With r²SCAN+D3(BJ), we obtain for C₂BiO₃ [#12] (-2.4% (100) biaxial strain) a cell volume per atom of 13.4 Å^3/atom. Calculations on MgAgZn₃ [#11] with r2SCAN yield a spectral width of the indefinite-permittivity range of 0.00 eV and an average interband ε₂ between 800 and 2500 nm of 56. With HSE06, we obtain for Am(BF₄)₃ [#176] a calculated VBM–CBM gap of 3.74 eV. With r2SCAN, we obtain for Ag3TeS3 [P21/m] a D(E_F) of 0.27 per eV per atom.